Computed values

crystal & symmetry & functional & result \\
\hline
Ba$_2$Zn$_3$Bi$_4$ & #64 & r²SCAN+rVV10 & conventional cell volume (Z = 4) 1035 Å³; volume per atom 28.75 Å³ \\
Ti$_2$Rh & #139 & rMS-RPBEl & conventional cell volume 92.07 Å³; number of atoms in the cell 6 \\